According to Stillinger-Weber (force field), Cd4Zn3S6Se (R3m) has a shear modulus (Hill average) of 37.88 GPa, a Young's modulus (Hill average) of 97.06 GPa, an elastic constant C11 of 130.0 GPa, an elastic constant C12 of 47.67 GPa, an elastic constant C13 of 44.68 GPa and an elastic constant C33 of 131.5 GPa. At the DFT (r2SCAN) level, Pd5GaSb (P4/mmm) shows a unscreened plasma energy of free electrons of 3.39 eV, a least unscreened plasma energy over polarisations of 3.04 eV, a plasmonic quality −ε1/ε2 at 633 nm of 0.55, a sunlight absorbed by an opaque piece of 34 %, a daylight through a 10 nm film of 20 % and a width of hyperbolic range of 0.00 eV. According to DFT (r2SCAN), Ba2PdPt3Zn4 (P-4m2) has a permittivity at 633 nm (ε1) of -6.7 and a permittivity at 633 nm (ε2) of 15. At the r²SCAN+U level, MgWF6 (R-3) shows a vibrational free energy (50 K) of 52 meV/atom, a vibrational free energy (100 K) of 50 meV/atom, a vibrational free energy (200 K) of 37 meV/atom, a vibrational free energy (298 K) of 16 meV/atom, a vibrational free energy (600 K) of -89 meV/atom and a vibrational free energy (1000 K) of -284 meV/atom. According to Boltzmann equation in the hybrid HSE06, CuMg2GaS4 (I-42m) has a share of the lattice thermal conductivity that is tunnelling between modes at 300 K by the Boltzmann equation in HSE06 of 3.33 %, a ratio of the best direction's lattice thermal conductivity to the worst's at 300 K by the Boltzmann equation in HSE06 of 1.09, a lattice thermal conductivity in its worst direction at 300 K by the Boltzmann equation in HSE06 of 5.40 W/(m K), a mean width of the phonons, as a share of their frequency, at 300 K by the Boltzmann equation in HSE06 of 2.52 % and a mean lattice thermal conductivity in HSE06 at 300 K of 5.72 W/(m K). According to a dielectric-dependent hybrid + spin-orbit coupling, SrSnO3/LaScO3, pseudomorphic on BaTiO3(001) has a hole barrier from the first layer into the second of -0.701 eV, a computed first layer's gap of 4.503 eV and a computed second layer's gap of 6.198 eV. According to r²SCAN+rVV10 with HSE06 band edges, a film of WC-type ZrTe(10-11) on tetragonal MgF2(101), fit 2 (remark: this method failed a lab check: a barrier's change between two metals on one substrate) has an electron barrier of 2.07 eV and a hole barrier of 7.56 eV. At the DFT-PBEsol level, Sr2MgSb2 (Cmc21) (-2.4% uniaxial deformation along [001]) (remark: without LO-TO splitting) shows a top optical phonon of 252 cm-1. At the DFT (r2SCAN) level, ScZr2Ge2 (P4/mbm) shows a quadrupole coupling size (Zr) of 15.0 MHz, a highest NQR line (Zr) of 4.46 MHz, a field gradient Vzz (Ge) of 7.20 ×10²¹ V/m², a field gradient's asymmetry (Ge) of 0.08, a quadrupole coupling size (Ge) of 34.1 MHz and a highest NQR line (Ge) of 5.68 MHz. According to hybrid DFT (HSE06), CoGe2 (Cmce) (+3% biaxial strain in the (100) plane) has a density of states within about 0.4 eV of the Fermi level of 0.284 states/eV per atom, an energy relative to the unstrained cell of 21.85 meV/atom and a mean in-plane stress, positive in tension of 7.842 GPa. According to PET-MAD-S 1.6 (machine-learned potential), Nb3Au (Pm-3n) (+0.5% biaxial strain in the (110) plane) (remark: without LO-TO splitting) has a top optical phonon of 270 cm-1. According to r²SCAN+rVV10, Sr2Ni (C2/m) has a density of 3.54 g/cm³. According to DFT (r2SCAN), Ti5NbNi4 (P4/mmm) has a plasma frequency of 3.74 eV, a rms Fermi velocity of 2.97 ×10⁵ m/s, a resistivity times mean free path of 11.3 ×10⁻¹⁶ Ω m², a lowest plasma frequency of 2.40 eV, a highest plasma frequency of 4.25 eV and a resistivity times mean free path along best axis of 8.84 ×10⁻¹⁶ Ω m². At the hybrid DFT (HSE06) level, VSb2O5 (Pnma) shows a computed least direct gap of 3.68 eV and a computed band gap with spin-orbit coupling of 3.61 eV. According to DFT (r2SCAN), Ni5CuGa3 (P63/mcm) has a colour CIELAB (L*) of 75, a colour CIELAB (a*) of 4, a colour CIELAB (b*) of 10 and a colour CIELAB (C*) of 11. According to DFT (r2SCAN), MgHg2CdSe4 (I-42m) has a rms displacement along one axis (Mg, 0 K) of 6.2 pm, a rms displacement along one axis (Mg, 300 K) of 13.7 pm, a rms displacement along one axis (Se, 0 K) of 4.7 pm, a rms displacement along one axis (Se, 300 K) of 13.7 pm, a rms displacement along one axis (Cd, 0 K) of 4.9 pm and a rms displacement along one axis (Cd, 300 K) of 15.5 pm. At the EAM (force field) level, Fe4Pt4Ni (I4/mmm) shows a bulk modulus of 202 GPa. According to evGW0@r²SCAN, SbGa3Se4Te2 (Cm) (+1.6% uniaxial deformation along [100]) has a computed band gap of 1.50 eV. According to DFT (r2SCAN), HfNiRh2 (P4/mmm) has a magnetisation of 0.20 T and a spin polarisation at Fermi level of -1 %. According to hybrid DFT (HSE06), LiMg2ReN4 (Pmn21) has a computed least direct gap of 4.02 eV, a computed band gap with spin-orbit coupling of 3.94 eV and a computed least direct gap with spin-orbit coupling of 3.96 eV. At the DFT (r2SCAN) level, ScNi2RhB (P4/mmm) shows an absorption of a small sphere in water (400 to 700 nm) of 14 μm²/μm³ and an absorption of a small sphere in water (700 to 1350 nm) of 4.6 μm²/μm³. According to DFT (r2SCAN), YMgNi2In4 (Amm2) has a unscreened plasma energy of free electrons of 4.24 eV, a least unscreened plasma energy over polarisations of 3.68 eV, a lowest plasmon of 12.56 eV, a sunlight absorbed by an opaque piece of 40 %, a daylight through a 10 nm film of 21 % and a width of hyperbolic range of 0.00 eV. At the hybrid DFT (HSE06) level, fluorine at an interstitial site neighboring a carbon atom occupying a nitrogen lattice site in wurtzite GaN (remark: C_N–F_i can rearrange into a lower defect) shows a metastable transition level above valence band (0/-1) of 2.52 eV, a metastable transition level below conduction band (0/-1) of 0.67 eV, a metastable transition level above valence band (-1/-2) of 1.41 eV and a metastable transition level below conduction band (-1/-2) of 1.79 eV. At the DFT (r2SCAN) level, Ca2MgZn3Ge4 (P-4m2) shows an absorption of a small sphere in water (400 to 700 nm) of 10 μm²/μm³ and an absorption of a small sphere in water (700 to 1350 nm) of 7.3 μm²/μm³.